formula, symmetry, method, result
tetragonal NbMo4Pt2Ru, #115, HISS, unit-cell volume (Z = 1) 122.8 Å³; volume per atom 15.34 Å³
AuSbS, C2/m, PET-OMAD-S (machine-learned potential), cell volume (Z = 4) 274.1 Å³; volume per atom 22.84 Å³
tetragonal CaTaIr2Al, #119, SOGGA11, unit cell volume (10 atoms) 198.5 Å³
orthorhombic InGa2AlSb4, #38, r2SCAN+D3(BJ)-ATM, volume of the conventional unit cell 482.5 Å³; number of formula units Z 2
orthorhombic Zr3InN, #47, PET-OMAD-S (machine-learned potential), volume of the conventional unit cell (5 atoms) 91.16 Å³
tetragonal Nb2CrSi2, #127, r2SCAN, volume of the unit cell (Z = 2) 150.9 Å³
tetragonal YFeSi, #129, r2SCAN+rVV10, conventional cell volume (6 atoms) 109.3 Å³
tetragonal Rb2SrIn, #123, r2SCAN+SOC, volume of the conventional unit cell 228.0 Å³; number of formula units Z 1
orthorhombic TiV2Mn, #71, HSE06, unit cell volume (8 atoms) 104.2 Å³
Ca4NiO6, R-3c, r2SCAN, cell volume V (hexagonal axes) 793.3 Å³; number of atoms in the cell 66
tetragonal SnHg4Se5, #82, LDA, volume of the conventional unit cell 590.3 Å³; number of formula units Z 2
KPb2Br5, I4/mcm, PBE, cell volume V (32 atoms) 1080 Å³